When Y2TeS2 (Immm) is calculated with r2SCAN+rVV10 and r2SCAN, the Frohlich constant for electrons is 1.31, the electron polaron binding energy Ep is 43 meV, the effective mass of the electron polaron is 0.55 m0, the Fröhlich polaron coupling constant for holes is 1.32, the polaronic binding energy of a hole is 44 meV and the hole polaron effective mass is 0.54 m0.
We ran r2SCAN+rVV10 and r2SCAN on CuSm2RbSe4 (Cmcm) and found that its Frohlich constant for electrons is 1.77, its electron polaron binding energy Ep is 39 meV, its effective mass of the electron polaron is 0.90 m0, its Fröhlich polaron coupling constant for holes is 1.76, its polaronic binding energy of a hole is 39 meV and its hole polaron effective mass is 0.90 m0.
We ran r2SCAN+rVV10 and r2SCAN on MgSb2S4 (C2/m) and found that its Frohlich constant for electrons is 1.22, its electron polaron binding energy Ep is 40 meV, its effective mass of the electron polaron is 0.46 m0, its Fröhlich polaron coupling constant for holes is 1.93, its polaronic binding energy of a hole is 65 meV and its hole polaron effective mass is 1.4 m0.
We ran r²SCAN on Cu2MgGeSe4 (I-42m) and found that its Frohlich constant for electrons is 0.123, its electron polaron binding energy Ep is 4.0 meV, its effective mass of the electron polaron is 0.10 m0, its Fröhlich polaron coupling constant for holes is 0.299, its polaronic binding energy of a hole is 9.8 meV and its averaged LO-phonon energy ELO is 33 meV.
When La4O4S3 (Amm2) is calculated with r²SCAN, the Frohlich constant for electrons is 2.01, the electron polaron binding energy Ep is 95 meV, the effective mass of the electron polaron is 0.88 m0, the Fröhlich polaron coupling constant for holes is 3.35, the polaronic binding energy of a hole is 157 meV and the averaged LO-phonon energy ELO is 45 meV.
When Sn5O10P2 (P-1) is calculated with r²SCAN, the Frohlich constant for electrons is 3.24, the electron polaron binding energy Ep is 154 meV, the Fröhlich polaron coupling constant for holes is 3.80, the polaronic binding energy of a hole is 185 meV and the averaged LO-phonon energy ELO is 46 meV.
When CdMg4S5 (I-4m2) is calculated with r²SCAN, the Frohlich constant for electrons is 0.908, the electron polaron binding energy Ep is 44 meV, the effective mass of the electron polaron is 0.34 m0, the Fröhlich polaron coupling constant for holes is 2.60, the polaronic binding energy of a hole is 129 meV and the averaged LO-phonon energy ELO is 47 meV.
When In4S3 (Pnnm) is calculated with r2SCAN+rVV10 and r2SCAN, the Frohlich constant for electrons is 0.606, the electron polaron binding energy Ep is 14 meV, the effective mass of the electron polaron is 0.19 m0, the Fröhlich polaron coupling constant for holes is 1.02, the polaronic binding energy of a hole is 23 meV and the hole polaron effective mass is 0.46 m0.
We ran r2SCAN+rVV10 and r2SCAN on MgZnSe2 (Cm) and found that its Frohlich constant for electrons is 0.543, its electron polaron binding energy Ep is 19 meV, its effective mass of the electron polaron is 0.19 m0, its Fröhlich polaron coupling constant for holes is 1.30, its polaronic binding energy of a hole is 47 meV and its hole polaron effective mass is 1.2 m0.
We ran r²SCAN on MgB2C2 (Pnnm) and found that its Frohlich constant for electrons is 0.604, its electron polaron binding energy Ep is 46 meV, its effective mass of the electron polaron is 0.71 m0, its Fröhlich polaron coupling constant for holes is 0.655, its polaronic binding energy of a hole is 50 meV and its hole polaron effective mass is 0.96 m0.
We ran r²SCAN on CuLaSe2 (P2_1/c) and found that its Frohlich constant for electrons is 0.923, its electron polaron binding energy Ep is 21 meV, its effective mass of the electron polaron is 0.49 m0, its Fröhlich polaron coupling constant for holes is 0.992, its polaronic binding energy of a hole is 23 meV and its hole polaron effective mass is 0.52 m0.
We ran r²SCAN on HfTi3O8 (P-1) and found that its Frohlich constant for electrons is 5.48 and its averaged LO-phonon energy ELO is 84 meV.
We ran r²SCAN on RbSF5 (Pnma) and found that its Frohlich constant for electrons is 8.06, its Fröhlich polaron coupling constant for holes is 21.7 and its averaged LO-phonon energy ELO is 39 meV.
We ran r²SCAN on Na7Al(CO3)2(HCO3)2F4 (P-1) and found that its Frohlich constant for electrons is 3.43, its electron polaron binding energy Ep is 217 meV, its effective mass of the electron polaron is 1.3 m0, its Fröhlich polaron coupling constant for holes is 20.0 and its averaged LO-phonon energy ELO is 60 meV.
When Ca2BaGe3O9 (P-1) is calculated with r²SCAN, the Frohlich constant for electrons is 2.72, the electron polaron binding energy Ep is 133 meV, the effective mass of the electron polaron is 0.77 m0, the Fröhlich polaron coupling constant for holes is 12.4 and the averaged LO-phonon energy ELO is 47 meV.
We ran r2SCAN+rVV10 and r2SCAN on ZnCdTeSe (I2_12_12_1) and found that its Frohlich constant for electrons is 0.321, its electron polaron binding energy Ep is 8.0 meV, its effective mass of the electron polaron is 0.11 m0, its Fröhlich polaron coupling constant for holes is 0.697, its polaronic binding energy of a hole is 17 meV and its averaged LO-phonon energy ELO is 25 meV.
When AlZnLa3S7 (P6_3) is calculated with r²SCAN, the Frohlich constant for electrons is 2.37, the electron polaron binding energy Ep is 80 meV, the effective mass of the electron polaron is 2.0 m0, the Fröhlich polaron coupling constant for holes is 2.25, the polaronic binding energy of a hole is 76 meV and the hole polaron effective mass is 1.8 m0.
When germanium difluoride (P2_12_12_1) is calculated with r2SCAN+rVV10 and r2SCAN, the Frohlich constant for electrons is 5.52, the Fröhlich polaron coupling constant for holes is 7.96 and the averaged LO-phonon energy ELO is 41 meV.
When TiZrS6 (Pm) is calculated with r2SCAN+rVV10 and r2SCAN, the Frohlich constant for electrons is 0.642, the electron polaron binding energy Ep is 25 meV, the effective mass of the electron polaron is 1.1 m0 and the averaged LO-phonon energy ELO is 38 meV.
When strontium tetraphosphate (P-1) is calculated with r²SCAN, the Frohlich constant for electrons is 3.82, the electron polaron binding energy Ep is 170 meV, the effective mass of the electron polaron is 1.2 m0, the Fröhlich polaron coupling constant for holes is 17.2 and the averaged LO-phonon energy ELO is 42 meV.
When Ba5B4TeO14 (P4/mnc) is calculated with r²SCAN, the Frohlich constant for electrons is 4.37, the electron polaron binding energy Ep is 200 meV, the effective mass of the electron polaron is 2.8 m0, the Fröhlich polaron coupling constant for holes is 10.1 and the averaged LO-phonon energy ELO is 43 meV.
We ran r2SCAN+rVV10 and r2SCAN on CuAlCOCl4 (P-1) and found that its Frohlich constant for electrons is 8.89, its Fröhlich polaron coupling constant for holes is 13.6 and its averaged LO-phonon energy ELO is 26 meV.
We ran r²SCAN on AlAgLa2S5 (Cmc2_1) and found that its Frohlich constant for electrons is 2.23, its electron polaron binding energy Ep is 72 meV, its Fröhlich polaron coupling constant for holes is 2.42, its polaronic binding energy of a hole is 80 meV and its hole polaron effective mass is 2.6 m0.
When CuYCaS3 (Cmcm) is calculated with r²SCAN, the Frohlich constant for electrons is 1.75, the electron polaron binding energy Ep is 64 meV, the effective mass of the electron polaron is 1.1 m0, the Fröhlich polaron coupling constant for holes is 2.03, the polaronic binding energy of a hole is 75 meV and the hole polaron effective mass is 1.7 m0.
We ran r2SCAN+rVV10 and r2SCAN on Ga5As3Se3 (Pmm2) and found that its Frohlich constant for electrons is 0.207, its electron polaron binding energy Ep is 5.6 meV and its effective mass of the electron polaron is 0.11 m0.
When InBi2O4F (C2/m) is calculated with r²SCAN, the Frohlich constant for electrons is 1.90, the electron polaron binding energy Ep is 102 meV, the effective mass of the electron polaron is 0.73 m0, the Fröhlich polaron coupling constant for holes is 3.34, the polaronic binding energy of a hole is 182 meV and the hole polaron effective mass is 3.3 m0.
We ran r²SCAN on MoSi2-type Al2Os and found that its Frohlich constant for electrons is 0.449, its electron polaron binding energy Ep is 20 meV, its effective mass of the electron polaron is 0.71 m0, its Fröhlich polaron coupling constant for holes is 0.280, its polaronic binding energy of a hole is 13 meV and its hole polaron effective mass is 0.24 m0.
When CBTS (P3_121) is calculated with r²SCAN, the Frohlich constant for electrons is 0.386, the electron polaron binding energy Ep is 10 meV, the effective mass of the electron polaron is 0.17 m0, the Fröhlich polaron coupling constant for holes is 0.862, the polaronic binding energy of a hole is 23 meV and the hole polaron effective mass is 0.94 m0.
We ran r²SCAN on cubic BaSnO3 (Pm-3m) and found that its Frohlich constant for electrons is 1.21, its electron polaron binding energy Ep is 72 meV, its effective mass of the electron polaron is 0.24 m0, its Fröhlich polaron coupling constant for holes is 3.55, its polaronic binding energy of a hole is 217 meV and its hole polaron effective mass is 4.2 m0.
We ran r2SCAN+rVV10 and r2SCAN on Sr3GeO (Imma) and found that its Frohlich constant for electrons is 0.448, its electron polaron binding energy Ep is 11 meV, its effective mass of the electron polaron is 0.16 m0, its Fröhlich polaron coupling constant for holes is 0.435, its polaronic binding energy of a hole is 11 meV and its hole polaron effective mass is 0.14 m0.
When Mg2CaSb2 (P-3m1) is calculated with r2SCAN+rVV10 and r2SCAN, the Frohlich constant for electrons is 0.633, the electron polaron binding energy Ep is 18 meV, the effective mass of the electron polaron is 0.36 m0, the Fröhlich polaron coupling constant for holes is 0.552, the polaronic binding energy of a hole is 16 meV and the hole polaron effective mass is 0.30 m0.
When Na14Cd2O9 (P-3) is calculated with r²SCAN, the Frohlich constant for electrons is 1.80, the electron polaron binding energy Ep is 93 meV, the effective mass of the electron polaron is 0.49 m0, the Fröhlich polaron coupling constant for holes is 10.3 and the averaged LO-phonon energy ELO is 50 meV.